DFT results

crystal	space group	functional	result
orthorhombic Cd2PtO4	Cmmm, #65	MACE-MPA-0 (machine-learned potential)	unit-cell volume (14 atoms) 205.2 Å³
tetragonal TlInAs2	P4/mmm, #123	DFT-LDA	conventional cell volume (4 atoms) 95.40 Å³
marcasite-type ruthenium diphosphide	Pnnm, #58	r²SCAN	conventional cell volume 87.48 Å³; number of atoms in the cell 6
monoclinic Bi2TlO4F	C2/m, #12	r2SCAN+D3(BJ)-ATM	volume of the conventional unit cell (16 atoms) 232.1 Å³
monoclinic Ba3SrGe2Se8	Pm, #6	DFT-LDA	cell volume V 397.8 Å³; number of formula units Z 1
orthorhombic Sr3Ni2Al9	Immm, #71	r2SCAN+rVV10	conventional cell volume (Z = 2) 584.6 Å³
AgCr2F7	Pnma	r²SCAN	unit cell volume (Z = 4) 505.6 Å³; volume per atom 12.64 Å³
rhombohedral MgHgO2	R-3m, #166	r²SCAN	unit cell volume (hexagonal axes) 159.2 Å³; number of formula units Z 3
orthorhombic CoFe2	Fmmm, #69	AM05	unit-cell volume 131.4 Å³; number of formula units Z 4
YAl2	Fd-3m	BEEF-vdW	unit-cell volume 486.0 Å³; number of atoms in the cell 24
orthorhombic TaNb2C3	Immm, #71	r²SCAN	volume of the conventional unit cell (12 atoms) 134.6 Å³
rhombohedral bismuth indate	R3c, #161	r²SCAN	unit cell volume (hexagonal axes) 435.0 Å³; number of atoms in the cell 30
KBa2Pt	P-3m1	r2SCAN+rVV10	unit cell volume 205.9 Å³; number of atoms in the cell 4; volume per atom 51.47 Å³
hexagonal LaPt2Al3	P6/mmm, #191	DFT-LDA	conventional cell volume (Z = 1) 107.1 Å³
trigonal dicalcium aluminate	P-3m1, #164	r²SCAN	volume of the unit cell (Z = 1) 106.2 Å³
TaCoPtZn	F-43m	r²SCAN	volume of the unit cell 231.5 Å³; number of atoms in the cell 16
tetragonal BaTiN2	P4/nmm, #129	r2SCAN+rVV10	unit cell volume (8 atoms) 126.2 Å³
hexagonal ordered Hf0.25Zr0.75	P63/mmc, #194	r²SCAN	unit cell volume 185.8 Å³; number of atoms in the cell 8
trigonal FeCoSb2	P-3m1, #164	r²SCAN	cell volume V 70.96 Å³; number of atoms in the cell 4
cubic Lu3TlC	Pm-3m, #221	GGA-PBEsol	unit-cell volume (Z = 1) 104.6 Å³
trigonal Al3BN4	P3m1, #156	GGA-PBEsol	volume of the conventional unit cell 75.51 Å³; number of formula units Z 1
ferberite (iron(II) tungstate)	-	r2SCAN+rVV10	conventional cell volume (12 atoms) 130.3 Å³
cubic calcium scandate	Fd-3m, #227	GGA-PBEsol	volume of the unit cell (Z = 8) 734.1 Å³
monoclinic Bi4O3(BO3)2	P21/c, #14	HSE	unit-cell volume (Z = 4) 828.0 Å³; volume per atom 13.80 Å³
Ag2ZnGeS3Se	Cm	GGA-PBEsol	cell volume (Z = 2) 345.6 Å³
orthorhombic Al2GaN3	Immm, #71	GGA-PBEsol	volume of the conventional unit cell 103.9 Å³; number of atoms in the cell 12
monoclinic PdPt2Cl6	P21/c, #14	r2SCAN+rVV10	unit-cell volume (18 atoms) 394.4 Å³
orthorhombic WRuIrCu	Pmmm, #47	GGA-PBEsol	unit cell volume (Z = 1) 54.57 Å³
tetragonal In4GaN5	I-4, #82	SevenNet-l3i5+D3(BJ) (machine-learned potential)	volume of the unit cell 297.3 Å³; number of formula units Z 2
tetragonal Nb5Ge3	-	PBE+D3	cell volume V (Z = 4) 520.6 Å³; volume per atom 16.27 Å³
monoclinic ordered Ti0.5Zr0.5Se1.75Te0.25	Pm, #6	r2SCAN+rVV10	volume of the unit cell 296.3 Å³; number of atoms in the cell 12; volume per atom 24.69 Å³
orthorhombic ordered Sn0.5Ge0.5Se0.5Te0.5	Amm2, #38	PET-OMAD-S (machine-learned potential)	unit cell volume (24 atoms) 632.2 Å³